Simulation summary

Calculations on lead mercury zinc oxide (PbHg2Zn2O5) (space group C2/m, #12) with AM05 yield a cell volume V of 261.9 Å³ and a number of atoms in the cell of 20. Calculations on K2NaZnF6 (space group Fm-3m) with WC yield a volume of the unit cell (40 atoms) of 574.1 Å³ and a volume per atom of 14.35 Å³.